{"compound": "amorphous La₄₀O₆₀ (at.%)", "system": "Mo at the La position, avg. over sites", "method": "HSE06", "remark": "this method failed its lab check; a learned potential made the glass", "effective correlation energy U (charge +2) [eV]": 0.53, "effective correlation energy U (charge +1) [eV]": 0.48, "effective correlation energy U (charge 0) [eV]": 0.50}
{"compound": "film of I4̄2d CuAlS₂(101) on I4̄2m Zr₃GeO₈(103)", "method": "r²SCAN+rVV10", "work of separation [J/m²]": 1.27, "shortest distance across [Å]": 1.74, "interface dipole [eV]": 0.06}
{"compound": "cubic Cr₄InAgSe₈", "space_group": "F4̄3m", "system": "(100) face, half a plane of Ag termination above 2 Se, from the bulk band edges", "method": "HSE06", "surface ionization energy [eV]": 5.7}
{"compound": "orthorhombic ordered In₀.₅Ga₀.₅P", "space_group": "Cmmm", "method": "r²SCANh", "volume [Å³ per atom]": 24}